{"formula": "K2Au", "sg": "P63/mmc", "xc": "r2SCAN+rVV10", "E_exfol [meV/Å^2]": 20.8, "exfoliation energy without dispersion correction [meV/Å^2]": 17.6}
{"formula": "Ba-Rh-Pd-In compound BaRhPdIn2", "sg": "#129", "xc": "DFT (r2SCAN)", "Drude plasma energy ħΩ_p [eV]": 3.97, "RMS Fermi velocity [×10⁵ m/s]": 5.07, "resistivity–mean free path product (ρλ) [×10⁻¹⁶ Ω m²]": 16.7, "ħω_p,min [eV]": 3.00, "maximum plasma energy ħω_p [eV]": 4.37, "resistivity–mean free path product along the best axis [×10⁻¹⁶ Ω m²]": 14.1}
{"formula": "Rb3AcNp2Te6 (rubidium actinium neptunium telluride)", "sg": "#12", "xc": "r2SCAN+rVV10", "energy separation between the spin-up and spin-down valence band maxima [eV]": 0.91, "energy separation between the spin-up and spin-down conduction band minima [eV]": 0.30}
{"formula": "NaLiZrF6 (sodium lithium zirconium fluoride)", "sg": "#149", "xc": "vdW-DF3-opt2", "B_0 [GPa]": 53}
{"formula": "F3 Li3 Mo1 O3", "sg": "#146", "case": "at 6 GPa", "xc": "DFT (r2SCAN)", "lowest zone-center optical phonon frequency (negative if imaginary) [cm⁻¹]": 185.8, "ε_∞ (isotropic average)": 2.959, "directionally averaged long-wavelength refractive index": 1.720, "extraordinary minus ordinary refractive index": -0.145}
{"formula": "Cl1 Gd1 O4 Sb2", "sg": "#123", "xc": "N12", "maximum site-projected spin moment [μB]": 6.729}
{"formula": "FrAgPuSe3 (francium silver plutonium selenide)", "sg": "#63", "xc": "r2SCAN+rVV10", "electron DOS effective mass [mₑ]": 7.2, "effective density of states for electrons at T = 300 K [per cm³]": 4.9e+20, "splitting between the lowest CB and the next like-spin CB [eV]": 0.00, "effective mass of holes [mₑ]": 1.9, "DOS effective mass m*_DOS (holes) [mₑ]": 2.9, "N_v at 300 K [per cm³]": 1.3e+20}
{"formula": "Li4MnNp3Se8 (lithium manganese neptunium selenide)", "sg": "#166", "xc": "DFT (r2SCAN)", "E_f [eV/atom]": -1.57}
{"formula": "Ir-Pd compound Ir3Pd", "sg": "#139", "xc": "DFT (r2SCAN)", "mean imaginary part of the interband dielectric function from 800 to 2500 nm": 106}
{"formula": "neodymium iodate", "sg": "#14", "case": "O-site N, crystallographic site 4e, x/a = 0.36, y/b = 0.09, z/c = 0.95", "xc": "r2SCAN with HSE06 band edges", "remark": "further charges may be stable", "zero-phonon transition energy for electron capture by the q = 0 defect [eV]": 2.87, "reorganisation energy λ for electron capture by a centre of charge 0 [eV]": 0.97, "mean phonon energy ħω for electron capture at q = 0 [meV]": 52, "lower limit on the Huang–Rhys factor for electron capture by a center of charge 0": 18.5, "classical ΔE_b for nonradiative electron capture at charge 0 [eV]": 0.93, "vertical emission energy for radiative electron capture by the 0 state [eV]": 1.90}
{"formula": "Ga3AlO6", "sg": "P-1", "case": "interstitial O", "xc": "r2SCAN with HSE06 band edges", "remark": "further charges may be stable", "no-phonon line energy for hole trapping by the defect in charge state -2 [eV]": 3.13}
{"formula": "Cu2SiSeS2", "sg": "Imm2", "xc": "r2SCAN shifted to the HSE06 gap", "calculated absorption onset relative to the band gap [eV]": 0.14, "photon energy at which the direct absorption coefficient reaches 10 μm⁻¹ [eV]": 3.35, "direct absorption coefficient at 589 nm [per μm]": 5.5, "maximum theoretical PV efficiency for a 0.5-micrometer-thick absorber (direct absorption only) [%]": 28.2}
{"formula": "LiSr2Si3 (lithium strontium silicide)", "sg": "#70", "case": "n-type conduction", "xc": "r2SCAN with spin–orbit coupling", "remark": "The undoped crystal's own electrons and holes change the coefficient by 10 μV/K or more up to 10²⁰ per cm³ at 300 K, up to 10²⁰ at 600 K and up to 10²¹ at 900 K, and the second set's often at heavier doping and lower temperature too. Those values, of which some even have their sign reversed, hang on the gap, and on giving electrons and holes the same relaxation time. r2SCAN usually makes a gap too narrow. HSE06 gives these bands no gap", "max. power factor/τ (T = 300 K) [×10¹⁰ W/(m K² s)]": 12, "max. power factor/τ (T = 600 K) [×10¹⁰ W/(m K² s)]": 35, "max. power factor/τ (T = 900 K) [×10¹⁰ W/(m K² s)]": 45}
{"formula": "Y2ZnMnO6 (yttrium zinc manganese oxide)", "sg": "#14", "case": "absolute temperature 600 K", "xc": "r2SCAN+U", "lattice thermal conductivity along the a axis [W/m-K]": 2.7, "b-axis lattice thermal conductivity [W/m-K]": 2.6, "κ_ph ∥ c [W/m-K]": 2.8}
{"formula": "Ca-Ir-In compound CaIrIn4", "sg": "#51", "xc": "DFT (r2SCAN)", "C44 [GPa]": 46.8, "C55 [GPa]": 43.2, "C66 [GPa]": 47.9}
{"formula": "BaTiV2O8", "sg": "C2/m", "xc": "DFT (r2SCAN)", "C11 [GPa]": 63.5, "C12 [GPa]": 41.4, "C13 [GPa]": 27.7, "C22 [GPa]": 167, "C23 [GPa]": 54.8, "C33 [GPa]": 110}